Calculated properties

With Boltzmann equation in r²SCAN, we obtain for Ca2Ge in Fm-3m, cubic (temperature: 300) an average lattice thermal conductivity at room temperature (r2SCAN) of 6.5 W/(m K), a lowest directional κL at room temperature (r2SCAN, phonon BTE) of 6.50 W/(m K), an anisotropy factor κ_lat(max)/κ_lat(min) at room temperature from the BTE with the r2SCAN meta-GGA of 1.00, a mean relative phonon linewidth at room temperature (BTE, r2SCAN) of 1.61 % and a proportion of κL due to wave-like phonon tunnelling at room temperature (Boltzmann equation, r2SCAN) of 3.73 %.
Calculations on MgCd2Sb2 in P42/nmc (temperature: 300) with Boltzmann equation in r²SCAN yield an average lattice thermal conductivity at room temperature (r2SCAN) of 0.70 W/(m K), a lowest directional κL at room temperature (r2SCAN, phonon BTE) of 0.61 W/(m K), an anisotropy factor κ_lat(max)/κ_lat(min) at room temperature from the BTE with the r2SCAN meta-GGA of 1.22, a mean relative phonon linewidth at room temperature (BTE, r2SCAN) of 6.51 % and a proportion of κL due to wave-like phonon tunnelling at room temperature (Boltzmann equation, r2SCAN) of 31.49 %.